First-principles data

Within r2SCAN+SOC, holes in D022 VAl3 (I4/mmm) (remark: The undoped crystal's own electrons and holes change the coefficient by 10 μV/K or more up to 10²¹ per cm³ at 300 K, up to 10²¹ at 600 K and up to 10²¹ at 900 K, and the second set's often at heavier doping and lower temperature too. Those values hang on the overlap, and on giving electrons and holes the same relaxation time. HSE06 gives these bands no gap) is found to have a S (600 K, doping 1e+18 cm⁻³) of 3 μV/K, a S (600 K, doping 1e+19 cm⁻³) of 4 μV/K, a S (600 K, doping 1e+20 cm⁻³) of 10 μV/K and a S (600 K, doping 1e+21 cm⁻³) of 58 μV/K. Within HSE06+SOC, electrons as charge carriers in CdAlAsSe (R3m) is found to have a S (600 K, doping 1e+18 cm⁻³) of -318 μV/K, a S (600 K, doping 1e+19 cm⁻³) of -141 μV/K and a S (600 K, doping 1e+20 cm⁻³) of -44 μV/K. Holes in YSe2 (P21/c) was studied in r2SCAN+SOC (remark: The undoped crystal's own electrons and holes change the coefficient by 10 μV/K or more up to 10¹⁹ per cm³ at 600 K and up to 10¹⁹ at 900 K, and the second set's often at heavier doping and lower temperature too. Those values hang on the gap, and on giving electrons and holes the same relaxation time. r2SCAN usually makes a gap too narrow. HSE06 gives these bands a gap of 0.54 eV), where its S (600 K, doping 1e+18 cm⁻³) equals 264 μV/K, its S (600 K, doping 1e+19 cm⁻³) equals 358 μV/K, its S (600 K, doping 1e+20 cm⁻³) equals 206 μV/K and its S (600 K, doping 1e+21 cm⁻³) equals 40 μV/K. Within r2SCAN+SOC, electrons as charge carriers in ordered Mg0.8Zn0.2O (C2/m) is found to have a S (600 K, doping 1e+18 cm⁻³) of -450 μV/K, a S (600 K, doping 1e+19 cm⁻³) of -256 μV/K and a S (600 K, doping 1e+20 cm⁻³) of -95 μV/K. Within r2SCAN+SOC, electrons as charge carriers in Dy2O2Te (dysprosium oxytelluride) (I4/mmm) (remark: The undoped crystal's own electrons and holes change the coefficient by 10 μV/K or more up to 10¹⁸ per cm³ at 900 K, and the second set's often at heavier doping and lower temperature too. Those values hang on the gap, and on giving electrons and holes the same relaxation time. r2SCAN usually makes a gap too narrow. In the DFT code and without spin-orbit coupling, HSE06 gives these bands a gap of 1.68 eV) is found to have a S (600 K, doping 1e+18 cm⁻³) of -691 μV/K, a S (600 K, doping 1e+19 cm⁻³) of -492 μV/K, a S (600 K, doping 1e+20 cm⁻³) of -294 μV/K and a S (600 K, doping 1e+21 cm⁻³) of -97 μV/K. Within r2SCAN+SOC, holes in Ag2SnTeS2 (Imm2) (remark: The undoped crystal's own electrons and holes change the coefficient by 10 μV/K or more up to 10¹⁹ per cm³ at 600 K and up to 10¹⁹ at 900 K, and the second set's often at heavier doping and lower temperature too. Those values, of which some even have their sign reversed, hang on the gap, and on giving electrons and holes the same relaxation time. r2SCAN usually makes a gap too narrow. HSE06 gives these bands a gap of 0.94 eV) is found to have a S (600 K, doping 1e+18 cm⁻³) of 147 μV/K, a S (600 K, doping 1e+19 cm⁻³) of 389 μV/K, a S (600 K, doping 1e+20 cm⁻³) of 211 μV/K and a S (600 K, doping 1e+21 cm⁻³) of 74 μV/K. Within HSE06+SOC, electrons as charge carriers in Ba(BF4)2 (barium tetrafluoroborate) (C2/m) is found to have a S (600 K, doping 1e+18 cm⁻³) of -584 μV/K, a S (600 K, doping 1e+19 cm⁻³) of -387 μV/K, a S (600 K, doping 1e+20 cm⁻³) of -201 μV/K and a S (600 K, doping 1e+21 cm⁻³) of -79 μV/K. Valence-band holes in Ba3Sc2O5Se (P4/mmm) was studied in r2SCAN+SOC, where its S (600 K, doping 1e+18 cm⁻³) equals 626 μV/K, its S (600 K, doping 1e+19 cm⁻³) equals 428 μV/K, its S (600 K, doping 1e+20 cm⁻³) equals 238 μV/K and its S (600 K, doping 1e+21 cm⁻³) equals 109 μV/K. Electrons as charge carriers in ordered Mg0.75Zn0.25O (Cmmm) was studied in r2SCAN+SOC, where its S (600 K, doping 1e+18 cm⁻³) equals -442 μV/K, its S (600 K, doping 1e+19 cm⁻³) equals -249 μV/K and its S (600 K, doping 1e+20 cm⁻³) equals -90 μV/K. Within HSE06+SOC, valence-band holes in ZrOSe (P213) is found to have a S (600 K, doping 1e+18 cm⁻³) of 609 μV/K, a S (600 K, doping 1e+19 cm⁻³) of 412 μV/K, a S (600 K, doping 1e+20 cm⁻³) of 221 μV/K and a S (600 K, doping 1e+21 cm⁻³) of 80 μV/K. Valence-band holes in barium gallium oxide (Ba3Ga4O9) (P-1) was studied in HSE06+SOC (remark: The holes are so heavy that they may hop rather than move in bands, which the calculation assumes), where its S (600 K, doping 1e+18 cm⁻³) equals 794 μV/K, its S (600 K, doping 1e+19 cm⁻³) equals 596 μV/K, its S (600 K, doping 1e+20 cm⁻³) equals 397 μV/K and its S (600 K, doping 1e+21 cm⁻³) equals 201 μV/K. Electrons as charge carriers in SrYSi4N7 (P63mc) was studied in r2SCAN+SOC, where its S (600 K, doping 1e+18 cm⁻³) equals -505 μV/K, its S (600 K, doping 1e+19 cm⁻³) equals -312 μV/K, its S (600 K, doping 1e+20 cm⁻³) equals -154 μV/K and its S (600 K, doping 1e+21 cm⁻³) equals -66 μV/K. Within HSE06+SOC, electrons as charge carriers in Zn3TeS2 (Cc) is found to have a S (600 K, doping 1e+18 cm⁻³) of -358 μV/K, a S (600 K, doping 1e+19 cm⁻³) of -174 μV/K and a S (600 K, doping 1e+20 cm⁻³) of -53 μV/K. Within HSE06+SOC, valence-band holes in Ca3C3Se (P-6m2) is found to have a S (600 K, doping 1e+18 cm⁻³) of 597 μV/K, a S (600 K, doping 1e+19 cm⁻³) of 401 μV/K, a S (600 K, doping 1e+20 cm⁻³) of 216 μV/K and a S (600 K, doping 1e+21 cm⁻³) of 76 μV/K. Within HSE06+SOC, valence-band holes in AgGaGeSe4 (I-4) is found to have a S (600 K, doping 1e+18 cm⁻³) of 708 μV/K, a S (600 K, doping 1e+19 cm⁻³) of 512 μV/K, a S (600 K, doping 1e+20 cm⁻³) of 325 μV/K and a S (600 K, doping 1e+21 cm⁻³) of 159 μV/K. Within r2SCAN+SOC, valence-band holes in LiBrO4·3H2O (P63mc) is found to have a S (600 K, doping 1e+18 cm⁻³) of 779 μV/K, a S (600 K, doping 1e+19 cm⁻³) of 581 μV/K, a S (600 K, doping 1e+20 cm⁻³) of 382 μV/K and a S (600 K, doping 1e+21 cm⁻³) of 187 μV/K. Within HSE06+SOC, valence-band holes in Sb2Se2S (R-3m) is found to have a S (600 K, doping 1e+18 cm⁻³) of 148 μV/K, a S (600 K, doping 1e+19 cm⁻³) of 222 μV/K and a S (600 K, doping 1e+20 cm⁻³) of 158 μV/K. Valence-band holes in Ag2ZnSiTe4 (I-42m) was studied in HSE06+SOC, where its S (600 K, doping 1e+18 cm⁻³) equals 502 μV/K, its S (600 K, doping 1e+19 cm⁻³) equals 316 μV/K, its S (600 K, doping 1e+20 cm⁻³) equals 177 μV/K and its S (600 K, doping 1e+21 cm⁻³) equals 85 μV/K. Within r2SCAN+SOC, electrons as charge carriers in IrSbP (P21/c) (remark: The undoped crystal's own electrons and holes change the coefficient by 10 μV/K or more up to 10¹⁸ per cm³ at 900 K, and the second set's often at heavier doping and lower temperature too. Those values hang on the gap, and on giving electrons and holes the same relaxation time. r2SCAN usually makes a gap too narrow. HSE06 gives these bands a gap of 1.39 eV) is found to have a S (600 K, doping 1e+18 cm⁻³) of -724 μV/K, a S (600 K, doping 1e+19 cm⁻³) of -526 μV/K, a S (600 K, doping 1e+20 cm⁻³) of -331 μV/K and a S (600 K, doping 1e+21 cm⁻³) of -160 μV/K. Valence-band holes in Sr3ZnSb2O9 (P-3m1) was studied in HSE06+SOC, where its S (600 K, doping 1e+18 cm⁻³) equals 813 μV/K, its S (600 K, doping 1e+19 cm⁻³) equals 615 μV/K, its S (600 K, doping 1e+20 cm⁻³) equals 417 μV/K and its S (600 K, doping 1e+21 cm⁻³) equals 220 μV/K. Within HSE06+SOC, valence-band holes in SnSO4 (stannous sulfate) (P-1) is found to have a S (600 K, doping 1e+18 cm⁻³) of 594 μV/K, a S (600 K, doping 1e+19 cm⁻³) of 397 μV/K, a S (600 K, doping 1e+20 cm⁻³) of 207 μV/K and a S (600 K, doping 1e+21 cm⁻³) of 65 μV/K. Within r2SCAN+SOC, valence-band holes in NaPdPS4 (I4/mcm) (remark: The undoped crystal's own electrons and holes change the coefficient by 10 μV/K or more up to 10¹⁸ per cm³ at 900 K, and the second set's often at heavier doping and lower temperature too. Those values hang on the gap, and on giving electrons and holes the same relaxation time. r2SCAN usually makes a gap too narrow. HSE06 gives these bands a gap of 2.25 eV) is found to have a S (600 K, doping 1e+18 cm⁻³) of 655 μV/K, a S (600 K, doping 1e+19 cm⁻³) of 457 μV/K, a S (600 K, doping 1e+20 cm⁻³) of 265 μV/K and a S (600 K, doping 1e+21 cm⁻³) of 109 μV/K. Holes in Ca5SeS4 (C2/m) was studied in r2SCAN+SOC, where its S (600 K, doping 1e+18 cm⁻³) equals 604 μV/K, its S (600 K, doping 1e+19 cm⁻³) equals 408 μV/K, its S (600 K, doping 1e+20 cm⁻³) equals 225 μV/K and its S (600 K, doping 1e+21 cm⁻³) equals 93 μV/K. Within HSE06+SOC, valence-band holes in Ba(PF6)2 (barium hexafluorophosphate) (P-4m2) (remark: The holes are so heavy that they may hop rather than move in bands, which the calculation assumes) is found to have a S (600 K, doping 1e+18 cm⁻³) of 854 μV/K, a S (600 K, doping 1e+19 cm⁻³) of 656 μV/K, a S (600 K, doping 1e+20 cm⁻³) of 457 μV/K and a S (600 K, doping 1e+21 cm⁻³) of 257 μV/K. Within r2SCAN+SOC, valence-band holes in calcium phosphide (Ca5P8) (C2/m) is found to have a S (600 K, doping 1e+18 cm⁻³) of 642 μV/K, a S (600 K, doping 1e+19 cm⁻³) of 444 μV/K, a S (600 K, doping 1e+20 cm⁻³) of 252 μV/K and a S (600 K, doping 1e+21 cm⁻³) of 99 μV/K. Electrons as charge carriers in perovskite barium zirconium sulfide (Pnma) was studied in r2SCAN+SOC, where its S (600 K, doping 1e+18 cm⁻³) equals -632 μV/K, its S (600 K, doping 1e+19 cm⁻³) equals -436 μV/K, its S (600 K, doping 1e+20 cm⁻³) equals -248 μV/K and its S (600 K, doping 1e+21 cm⁻³) equals -82 μV/K. Electrons as charge carriers in hexagonal lithium cadmium borate was studied in HSE06+SOC, where its S (600 K, doping 1e+18 cm⁻³) equals -492 μV/K, its S (600 K, doping 1e+19 cm⁻³) equals -297 μV/K and its S (600 K, doping 1e+20 cm⁻³) equals -123 μV/K. Within HSE06+SOC, valence-band holes in delta-bismuth triborate is found to have a S (600 K, doping 1e+18 cm⁻³) of 769 μV/K, a S (600 K, doping 1e+19 cm⁻³) of 571 μV/K, a S (600 K, doping 1e+20 cm⁻³) of 373 μV/K and a S (600 K, doping 1e+21 cm⁻³) of 182 μV/K. Within HSE06+SOC, electrons as charge carriers in SrHf(AsO4)2 (C2/m) is found to have a S (600 K, doping 1e+18 cm⁻³) of -627 μV/K, a S (600 K, doping 1e+19 cm⁻³) of -430 μV/K, a S (600 K, doping 1e+20 cm⁻³) of -237 μV/K and a S (600 K, doping 1e+21 cm⁻³) of -72 μV/K. Within HSE06+SOC, holes in Ag2ZnIn2S5 (Cm) is found to have a S (600 K, doping 1e+18 cm⁻³) of 596 μV/K, a S (600 K, doping 1e+19 cm⁻³) of 397 μV/K, a S (600 K, doping 1e+20 cm⁻³) of 201 μV/K and a S (600 K, doping 1e+21 cm⁻³) of 47 μV/K. Within HSE06+SOC, valence-band holes in ordered GeTe0.8Se0.2 (I4/mmm) is found to have a S (600 K, doping 1e+18 cm⁻³) of 240 μV/K, a S (600 K, doping 1e+19 cm⁻³) of 274 μV/K, a S (600 K, doping 1e+20 cm⁻³) of 169 μV/K and a S (600 K, doping 1e+21 cm⁻³) of 62 μV/K. Within r2SCAN+SOC, electrons in Mg2CdO3 (P-3m1) is found to have a S (600 K, doping 1e+18 cm⁻³) of -441 μV/K, a S (600 K, doping 1e+19 cm⁻³) of -248 μV/K and a S (600 K, doping 1e+20 cm⁻³) of -91 μV/K.